Simulation summary

Ti3WN4 (titanium tungsten nitride) [Pm-3m, no. 221] by the RPA on the bulk modulus (on r²SCAN's orbitals) → bulk modulus in the random-phase approximation 315 GPa